Calculations on trigonal PtFeF$_6$ [No. 163] (spin-paired calculation) with DFT (PBEsol) yield a unit-cell parameter a of 4.765 angstrom, a c of 8.972 angstrom, a crystallographic density D$_x$ of 6.871 g/cm^3 and a mean nearest-neighbour distance of 1.876 angstrom.